DFT results

We ran r²SCAN on Pd$_6$PtSi (R$\bar{3}$, No. 148) and found that its density of states at the Fermi level with spin-orbit coupling is 0.53 per eV per atom.

When Mg$_4$Au$_5$Sb (P4/mmm, No. 123) is calculated with r²SCAN, the density of states at the Fermi level with spin-orbit coupling is 0.27 per eV per atom.

We ran r²SCAN on Ta$_5$Ge$_3$ (I4/mcm, No. 140) and found that its density of states at the Fermi level with spin-orbit coupling is 0.32 per eV per atom.

We ran r²SCAN on HfPd$_3$In$_2$ (Cmmm, No. 65) and found that its density of states at the Fermi level with spin-orbit coupling is 0.30 per eV per atom.

We ran r²SCAN on Co5Ir (Pmmn) and found that its density of states at the Fermi level with spin-orbit coupling is 0.70 per eV per atom and its atomization energy per atom with SOC is 4.91 eV/atom.

We ran r²SCAN on Np2Se5 (P42/nmc) and found that its density of states at the Fermi level with spin-orbit coupling is 0.71 per eV per atom.

We ran r²SCAN on La$_3$Ag$_2$Au$_4$ (C2/m, No. 12) and found that its density of states at the Fermi level with spin-orbit coupling is 0.74 per eV per atom.

We ran r²SCAN on W$_2$N$_3$ (Cm, No. 8) and found that its density of states at the Fermi level with spin-orbit coupling is 0.02 per eV per atom and its atomization energy per atom with SOC is 6.45 eV/atom.

When Pd$_8$Al$_2$Sn (C2/m, No. 12) is calculated with r²SCAN, the density of states at the Fermi level with spin-orbit coupling is 0.39 per eV per atom.

When Fe$_4$RhIr (C2/m, No. 12) is calculated with r²SCAN, the density of states at the Fermi level with spin-orbit coupling is 0.51 per eV per atom and the atomization energy per atom with SOC is 5.19 eV/atom.

We ran r²SCAN on Ta$_2$Se$_3$ (P2$_1$/m, No. 11) and found that its density of states at the Fermi level with spin-orbit coupling is 0.36 per eV per atom.

When PuSi (Pnma, No. 62) is calculated with r²SCAN, the density of states at the Fermi level with spin-orbit coupling is 0.75 per eV per atom.

When CsCuPaS4 (P21/m) is calculated with r2SCAN+rVV10, the density of states at the Fermi level with spin-orbit coupling is 0.12 per eV per atom.

We ran r²SCAN on La$_2$PtCuGe$_4$ (Amm2, No. 38) and found that its density of states at the Fermi level with spin-orbit coupling is 0.32 per eV per atom.

When Sr$_2$PtAu$_3$In$_4$ (P$\bar{4}$m2, No. 115) is calculated with r²SCAN, the density of states at the Fermi level with spin-orbit coupling is 0.45 per eV per atom.

We ran r²SCAN on Ti$_3$Pt$_2$Ga$_4$ (C2/m, No. 12) and found that its density of states at the Fermi level with spin-orbit coupling is 0.36 per eV per atom.

We ran r²SCAN on Y2CuAu3Ge4 (P-4m2) and found that its density of states at the Fermi level with spin-orbit coupling is 0.32 per eV per atom.

When Au$_2$SiSb (R$\bar{3}$m, No. 166) is calculated with r²SCAN, the density of states at the Fermi level with spin-orbit coupling is 0.38 per eV per atom.

We ran r2SCAN+rVV10 on Sr$_2$IrSbN (P4/mmm, No. 123) and found that its density of states at the Fermi level with spin-orbit coupling is 0.42 per eV per atom.

We ran r²SCAN on HfRhIrSn (F$\bar{4}$3m, No. 216) and found that its density of states at the Fermi level with spin-orbit coupling is 0.37 per eV per atom.

When Mn$_6$GaSnC$_2$ (P4/mmm, No. 123) is calculated with r²SCAN, the density of states at the Fermi level with spin-orbit coupling is 0.44 per eV per atom.

We ran r²SCAN on LaAu6In2 (Immm) and found that its density of states at the Fermi level with spin-orbit coupling is 0.34 per eV per atom.

We ran r²SCAN on Hf$_2$Ag$_3$ (P4/nmm, No. 129) and found that its density of states at the Fermi level with spin-orbit coupling is 0.25 per eV per atom.

We ran r2SCAN+rVV10 on Zr$_2$GaTe (Cmcm, No. 63) and found that its density of states at the Fermi level with spin-orbit coupling is 0.36 per eV per atom.

When Tl$_2$AgCrS$_4$ (C2/c, No. 15) is calculated with r2SCAN+rVV10, the density of states at the Fermi level with spin-orbit coupling is 0.25 per eV per atom.

We ran r²SCAN on Ti$_3$TaN$_4$ (Pm$\bar{3}$m, No. 221) and found that its density of states at the Fermi level with spin-orbit coupling is 0.42 per eV per atom and its atomization energy per atom with SOC is 6.81 eV/atom.

When Mg4IrPtAl2 (P-6m2) is calculated with r²SCAN, the density of states at the Fermi level with spin-orbit coupling is 0.45 per eV per atom and the atomization energy per atom with SOC is 3.85 eV/atom.

When CuAuO$_2$ (R$\bar{3}$m, No. 166) is calculated with r²SCAN, the density of states at the Fermi level with spin-orbit coupling is 0.20 per eV per atom.

We ran r²SCAN on ScHfCu$_{10}$ (Pmmm, No. 47) and found that its density of states at the Fermi level with spin-orbit coupling is 0.65 per eV per atom and its atomization energy per atom with SOC is 4.16 eV/atom.

When LaYPTe (R3m, No. 160) is calculated with r2SCAN+rVV10, the density of states at the Fermi level with spin-orbit coupling is 0.56 per eV per atom.

We ran r²SCAN on MoPt3Si4 (Pnma) and found that its density of states at the Fermi level with spin-orbit coupling is 0.20 per eV per atom.

We ran r²SCAN on Ba$_5$RhAu (C2/c, No. 15) and found that its density of states at the Fermi level with spin-orbit coupling is 0.51 per eV per atom.